First-principles data

zircon-type ZrSiO4, oxygen vacancy neighboring phosphorus at the silicon position (VO–PSi) | PBE0 | transition level above valence band (+3/+1): 2.83 eV | transition level above valence band (+1/0): 5.81 eV | transition level above valence band (0/-1): 6.03 eV | transition level above valence band (-1/-3): 6.05 eV
Zn4O9As2 (space group P2_1/c), chlorine at the oxygen position (ClO), on the 4e position, fractional coordinates 0.49, 0.17, 0.01 | DFT-HSE06 (remark: further charges may be stable) | transition level above valence band (+1/-1): 3.67 eV | transition level below conduction band (+1/-1): 0.13 eV